Compound, Symmetry, System, Functional, Remark, Result
NF3, R3c, (01-18) surface, r2SCAN+rVV10, -, E_surf 0.07 J m⁻²
Ni2HfGa, P63/mmc, -, r²SCAN, -, plasma frequency 4.54 eV; RMS Fermi velocity 4.41 ×10⁵ m/s; electrical resistivity times electron MFP 11.4 ×10⁻¹⁶ Ω m²; plasma frequency along the direction where it is lowest 3.35 eV; maximum plasma frequency 5.03 eV; ρλ along the most favorable axis 9.62 ×10⁻¹⁶ Ω m²
Nb2Co2AlSb, I-42d, -, r²SCAN, -, formation energy relative to the convex hull 40 meV/atom; energy of cohesion 5.13 eV per atom; density 7.59 g/cm³; formation energy with SOC -0.386 eV per atom
GeO, Pnma, -, TASK, -, computed bandgap energy 1.99 eV
Ag4SnBi, F-43m, -, HISS, -, lowest optical-branch frequency at the BZ center (negative for an imaginary mode) 15.88 cm^-1
Au2Bi3, P63/mmc, -, r2SCAN+rVV10, -, majority-minus-minority spin polarisation of the current 0.00 %; root mean square Fermi velocity 10.22 10⁵ m/s; lowest Drude plasma frequency in any crystal direction 5.28 eV; electron mean free path–resistivity product λρ_0 15.1 10⁻¹⁶ Ω m²; ρλ along the best axis 10.5 10⁻¹⁶ Ω m²; ρλ figure of merit along the least favorable axis 19.3 10⁻¹⁶ Ω m²
SrLaAl3O7, Cmm2, CB electrons, r2SCAN with spin–orbit coupling, -, Seebeck coefficient at 600 K and a carrier concentration of 1e+18 cm⁻³ -493 μV/K; Seebeck coefficient at 600 K and a carrier concentration of 1e+19 cm⁻³ -298 μV/K; Seebeck coefficient at 600 K and a carrier concentration of 1e+20 cm⁻³ -122 μV/K; Seebeck coefficient at 600 K and a carrier concentration of 1e+21 cm⁻³ 1 μV/K
Sr2Ga2SiO7, P21, -, r²SCAN, -, linear pressure coefficient of E_g 37.0 meV/GPa; computed dE_g/d ln V -3.63 eV; computed V(∂E_g^dir/∂V) -3.29 eV; bulk modulus −V(∂P/∂V) 98.2 GPa
CrPd5P, P4/mmm, -, PBEsol+DMFT, -, computed bandgap energy 0.00 eV
Tl2Nb3Br9, C2/m, -, r2SCAN+rVV10, -, Bader volume averaged over Tl sites 31.9 Å^3; Bader volume averaged over Nb sites 14.8 Å^3; Bader volume averaged over Br sites 32.2 Å^3
Ag4SeF, P21/m, -, r²SCAN, -, ρλ along the worst axis 77.3 ×10⁻¹⁶ Ω m²
amorphous C46Si35B11N8 at 2.866 g/cm³, -, -, r2SCAN+rVV10, a learned potential made the glass, hydrostatic pressure -1.7 GPa
ZrTiAs, I4/mmm, pressure: 15 GPa, HSE06, -, lowest optical-branch frequency at the BZ center (negative for an imaginary mode) 132.5 cm^-1
MnAsTe2, R-3m, "(1,1) superlattice", r²SCAN, -, net spin moment 1.14 Bohr magnetons per atom
CuFeRh2O5, P-6m2, -, r2SCANh, -, computed smallest direct gap 1.20 eV; density 6.69 g/cm³
CaPt12B6, R-3m, -, r²SCAN, -, minimum Pt–B interatomic distance 2.10 Å; minimum Ca–B interatomic distance 3.48 Å